Calculations on zinc selenite (Pnma) with the Bethe-Salpeter equation (on r2SCAN's bands) yield an E_b^BSE (lowest singlet exciton) of 0.668 eV, a first bright exciton energy above S_1 of 119 meV, an energy difference ΔE between the first non-dark singlet state and the lowest singlet state of 119 meV and an energy of the lowest singlet exciton relative to the lowest triplet of 531.8 meV.

Calculations on Rb₃CuO₂F₂ (Immm) with the Bethe-Salpeter equation (on r2SCAN's bands) yield an E_b^BSE (lowest singlet exciton) of 2.371 eV, an energy of the lowest singlet exciton relative to the lowest triplet of 620.4 meV, an oscillator strength of the first bright exciton along its strongest polarization direction of 12.0 per nm³, a total oscillator strength of the first bright excitonic transition of 4.00 per nm³, an energy difference ΔE between the first non-dark singlet state and the lowest singlet state of 1457 meV and a first bright exciton energy above S_1 of 1457 meV.